{"formula": "Sc₂ZrFe₄Ru₂Sb₃", "sg": "I4/mmm, no. 139", "case": "double counting: fixed, bands: r2scan, kelvin: 600", "xc": "r2SCAN+DMFT at 600 K with a fixed double counting", "DMFT magnetic-ion character of the band-edge states (lesser of the two edge values, 0 if there is no gap or a broad band defines it) [%]": 0.00}
{"formula": "KTiPSe₅", "sg": "C2/m, no. 12", "case": "p-type transport", "xc": "r2SCAN + spin-orbit coupling", "remark": "The undoped crystal's own electrons and holes change the coefficient by 10 μV/K or more up to 10¹⁹ per cm³ at 900 K, and the second set's often at heavier doping and lower temperature too. Those values hang on the gap, and on giving electrons and holes the same relaxation time. r2SCAN usually makes a gap too narrow. HSE06 gives these bands a gap of 1.63 eV", "thermoelectric power (TEP) at room temperature with doping of 1e+18 per cubic centimetre [uV/K]": 626, "thermoelectric power (TEP) at room temperature with doping of 1e+19 per cubic centimetre [uV/K]": 428, "thermoelectric power (TEP) at room temperature with doping of 1e+20 per cubic centimetre [uV/K]": 235, "thermoelectric power (TEP) at room temperature with doping of 1e+21 per cubic centimetre [uV/K]": 68}
{"formula": "hydrogen interstitial defect at the junction of C49-TiSi₂(131) with silicon (111)", "case": "0.65×10¹⁴ atoms/cm²", "xc": "r²SCAN", "remark": "an idealized interface; this method failed its lab check", "E(impurity at interface) − E(impurity in bulk Si) [eV]": -1.56, "segregation energy from bulk C49-TiSi₂ [eV]": -1.16, "ΔΦBn (doped − undoped) [eV]": -0.01}
{"formula": "PdNiIn₂Bi", "sg": "P3m1, no. 156", "xc": "HSE", "theoretical VBM–CBM gap [eV]": 0.00}
{"formula": "Ca₂AgCuS₂F₂", "sg": "P-4m2, no. 115", "case": "using the Sr₂AgCuS₂F₂ cell parameters", "xc": "HSE", "theoretical direct gap Eg,dir [eV]": 2.085, "median of the energy distribution of optical transitions [eV]": 6.800}
{"formula": "La₂RuRh₃As₄", "sg": "P-4m2, no. 115", "xc": "r²SCAN", "enthalpy of formation [eV per atom]": -1.02}
{"formula": "NOF₃", "sg": "R3m, no. 160", "xc": "HSE", "theoretical VBM–CBM gap [eV]": 7.82}
{"formula": "Zn₂GaMg", "sg": "Pmma, no. 51", "case": "under uniaxial strain of -1% in the [001] direction", "xc": "r²SCAN", "density of electronic states g(E) within roughly 0.2 eV on either side of the Fermi level [states/eV per atom]": 0.291, "total energy per atom referenced to zero strain [meV atom⁻¹]": 0.535, "axial stress under uniaxial loading (tensile positive) [GPa]": -0.803}
{"formula": "InAsSe₃", "sg": "C2/m, no. 12", "xc": "r2SCAN + spin-orbit coupling", "remark": "The undoped crystal's own electrons and holes change the coefficient by 10 μV/K or more up to 10¹⁹ per cm³ at 600 K and up to 10²⁰ at 900 K, and the second set's often at heavier doping and lower temperature too. Those values, of which some even have their sign reversed, hang on the gap, and on giving electrons and holes the same relaxation time. r2SCAN usually makes a gap too narrow. HSE06 gives these bands a gap of 0.87 eV", "σ/τ (undoped, 300 K) [×10¹⁸ per Ω m s]": 0.0015, "σ/τ (undoped, 600 K) [×10¹⁸ per Ω m s]": 0.22, "σ/τ (undoped, 900 K) [×10¹⁸ per Ω m s]": 1.3}
{"formula": "TaRh5Ga4", "sg": "P4/mmm", "xc": "HSE", "theoretical VBM–CBM gap [eV]": 0.00}
{"formula": "HfSiSe", "sg": "P4/nmm, no. 129", "case": "p-type transport", "xc": "HSE06 + spin-orbit coupling", "thermoelectric power (TEP) at 600 K with doping of 1e+20 per cubic centimetre [uV/K]": -5}
{"formula": "In0.375Al0.625P/In0.5Al0.5P on GaAs(001)", "xc": "HSE06 + spin-orbit coupling", "electron barrier from the first layer into the second layer [eV]": 0.080, "hole barrier from the first layer into the second layer [eV]": -0.021, "theoretical Eg(first layer) [eV]": 2.141, "theoretical Eg(second layer) [eV]": 2.199}
{"formula": "BaCa₅Te₆", "sg": "C2/m, no. 12", "xc": "HSE", "theoretical minimum vertical gap between the valence and conduction bands [eV]": 2.97, "theoretical band gap with SOC [eV]": 1.96, "theoretical smallest same-k valence-to-conduction gap with SOC [eV]": 2.80}
{"formula": "alpha-AgVO3", "sg": "C2/c", "xc": "r²SCAN", "Fröhlich α (electrons)": 2.94, "e⁻ polaron binding energy [meV]": 135, "polaron mass for electrons [m₀]": 4.3, "hole Fröhlich parameter αh": 2.71, "hole polaron binding energy [meV]": 124, "h⁺ polaron eff. mass [m₀]": 3.3}
{"formula": "MnCuAu₂", "sg": "Pmmn, no. 59", "xc": "r²SCAN", "Mn–Au nearest-neighbor distance [angstrom]": 2.71, "Cu–Au nearest-neighbor distance [angstrom]": 2.73}
{"formula": "amorphous Ta₀.₄₁Si₀.₃₆Y₀.₁₃Ti₀.₁O₁.₂₇₈N₀.₅₇₄", "xc": "HSE", "remark": "a learned potential made the glass", "theoretical E_gap (incl. tail states) [eV]": 3.332}
{"formula": "HfZrSbAs", "sg": "P-6m2, no. 187", "xc": "r²SCAN", "N(EF) including spin-orbit coupling [per eV per atom]": 0.26}
{"formula": "Ca2AuGa2", "sg": "C2/m", "xc": "r²SCAN", "5d orbital population per Au atom (occupied states)": 9.6, "EF-referenced center of mass of the occupied Au 5d partial DOS [eV]": -4.93, "4s orbital population per Ga atom (occupied states)": 1.5, "EF-referenced center of mass of the occupied Ga 4s partial DOS [eV]": -6.12, "4p orbital population per Ga atom (occupied states)": 2.8, "EF-referenced center of mass of the occupied Ga 4p partial DOS [eV]": -2.03}
{"formula": "CeHf₇O₁₆", "sg": "P-1, no. 2", "xc": "r²SCAN", "hull distance [meV atom⁻¹]": 33, "atomisation energy per atom [eV per atom]": 7.67, "crystallographic density Dx [g/cm^3]": 9.55, "formation energy with SOC [eV per atom]": -3.754}
{"formula": "Y₂MgRh₂", "sg": "Immm, no. 71", "xc": "r²SCAN", "average atomic basin volume of yttrium from Bader analysis [Å3]": 16.4, "average atomic basin volume of magnesium from Bader analysis [Å3]": 7.4, "average atomic basin volume of rhodium from Bader analysis [Å3]": 31.9}
{"formula": "CaHgF4", "sg": "P4/mmm", "case": "1 + 1 superlattice", "xc": "r²SCAN", "enthalpy of formation [eV per atom]": -2.93}
{"formula": "BaB4O7", "sg": "Pmn21", "xc": "r²SCAN", "shear modulus [GPa]": 129, "E [GPa]": 308, "Poisson's ratio ν": 0.20, "crystallographic density Dx [g/cm^3]": 4.56, "incompressibility K [GPa]": 169, "universal anisotropic index": 0.07, "measured": "BaB4O7 (monoclinic, P21/c): density 3.57 g/cm³ (single crystal)"}
{"formula": "NaLiMnO₃", "sg": "C2/m, no. 12", "xc": "r2SCAN+U", "hull distance [meV atom⁻¹]": 15, "crystallographic density Dx [g/cm^3]": 3.95}
{"formula": "BaZn₂Ga₂", "sg": "I4/mmm, no. 139", "xc": "r²SCAN", "average QTAIM charge of Ba [e]": 1.21, "average QTAIM charge of Zn [e]": -0.14, "average QTAIM charge of Ga [e]": -0.46}
{"formula": "Ca₈PdSn₂", "sg": "C2/m, no. 12", "xc": "r²SCAN", "L* value": 75, "a* value": 1, "colour coordinate b*": 2, "colour coordinate C* (CIELAB)": 2}
{"formula": "Y₂Ti₄O₁₁", "sg": "C2/c, no. 15", "xc": "r²SCAN", "enthalpy of formation [eV per atom]": -3.54}
{"formula": "Mn₂RuSi", "sg": "F-43m, no. 216", "xc": "r²SCAN", "mean linear thermal expansivity at 1000 K [ppm/°C]": 14.6}
{"formula": "Nd₂S₃", "sg": "Pnma, no. 62", "xc": "r²SCAN", "electron effective mass mn* (density of states) [m₀]": 0.40, "effective density of states at the conduction band edge at room temperature [cm^-3]": 6.4e+18, "ΔE to next CB [eV]": 0.59, "effective hole mass [m₀]": 0.87, "hole DOS effective mass [m₀]": 2.4, "effective density of states at the valence band edge at room temperature [cm^-3]": 9.3e+19}
{"formula": "Ba4As2BrCl", "sg": "P2/m", "xc": "r2SCAN+rVV10", "electric field gradient Vzz at Br [×10²¹ V/m²]": -3.49, "(Vxx − Vyy)/Vzz at the Br site": 0.10, "absolute value of the nuclear quadrupole coupling constant of bromine [MHz]": 26.0, "highest Br NQR frequency [MHz]": 13.0, "electric field gradient Vzz at Cl [×10²¹ V/m²]": -1.31, "(Vxx − Vyy)/Vzz at the Cl site": 0.11}
{"formula": "Li₃FeN₂", "sg": "Ia-3, no. 206", "xc": "r²SCAN", "shear modulus [GPa]": 87, "E [GPa]": 203}
{"formula": "Y2RhAuAl4", "sg": "Amm2", "xc": "r²SCAN", "electronic DOS at the Fermi energy [per eV per atom]": 0.38}
{"formula": "NiAs-type ScTe", "case": "under uniaxial strain of -1% in the [1-100] direction", "xc": "PET-MAD-S 1.6 (machine-learned potential)", "remark": "without LO-TO splitting", "top zone-centre optical mode [cm⁻¹]": 221}